Simulation summary

Crystal & Symmetry & Case & Theory & Calculated portion of the bandgap spanned by surface states [eV] & Calculated energy by which filled surface states extend into the bandgap [eV] & Calculated in-gap extent of unoccupied surface states below the bulk CBM [eV] \\
\hline
Sr$_{3}$PbSe$_{4}$ & Pm-3m, #221 & face: (1 0 0), atoms: as cut & a search for surface states (r2SCAN+rVV10) & 0.20 & 0.20 & 0.00 \\